According to DFT (r2SCAN), MnCuSb (F-43m) has an average volume per atom of 18.8 Å3/atom.